| Crystal | Symmetry | Theory | Magnetic moment [μB per formula unit] |
|---|---|---|---|
| Fe2CoGa | F-43m | r²SCAN | 6.42 |